DFT-r2SCAN predicts that triclinic Li$_2$MoNF$_5$ (P1) has a density of 3.15 g/cm³, an energy above competing phases of 27 meV/atom and a cohesive energy of 4.57 eV/atom. r²SCAN+U+rVV10 gives monoclinic Mn$_2$O$_3$ (C2/c) a density of 5.11 g/cm³. Experimentally, Mn2O3 (bixbyite, Ia-3) has a density of 5.02 g/cm³. r²SCAN+D4 predicts that orthorhombic BiIrSe$_3$ (Pnma) has a density of 9.17 g/cm³ and an energy above competing phases of 16 meV/atom. DFT-r2SCAN gives tetragonal RbInH$_2$ (I4$_1$/amd) a density of 3.62 g/cm³, an energy above competing phases of 26 meV/atom and a cohesive energy of 2.17 eV/atom. r²SCAN+rVV10 gives orthorhombic HgZn$_2$S$_3$ (Imm2) a density of 5.59 g/cm³, an energy above competing phases of 21 meV/atom and a cohesive energy of 2.93 eV/atom. DFT-r2SCAN gives SnMo3Se3 (P63/m) a density of 7.33 g/cm³, a cohesive energy of 4.30 eV/atom and a states at Fermi level of 0.597 per eV per atom. DFT-PBE gives Ta3Si2 (P4/mbm) (no spin) a density of 12.54 g/cm³, a cohesive energy of 7.26 eV/atom and a states at Fermi level of 0.64 per eV per atom. DFT-PBEsol gives Hf3C2As (P63/mmc) a density of 12.25 g/cm³ and a states at Fermi level of 0.36 per eV per atom. r²SCAN+U predicts that tetragonal Fe$_2$SbO$_6$ (P4$_2$/mnm) has a density of 5.64 g/cm³ and an energy above competing phases of 75 meV/atom. DFT-r2SCAN predicts that tetragonal SmCo2Ge2 (I4/mmm, tetragonal) has a density of 8.44 g/cm³, an energy above competing phases of -47 meV/atom and a states at Fermi level of 0.52 per eV per atom. r²SCAN+U predicts that monoclinic Ca$_3$Cr$_2$O$_6$ (C2/m) has a density of 3.93 g/cm³ and an energy above competing phases of 102 meV/atom. r²SCAN+rVV10 predicts that trigonal CsRbPtC$_2$ (P3m1) has a density of 5.34 g/cm³, an energy above competing phases of 7 meV/atom and a cohesive energy of 4.76 eV/atom.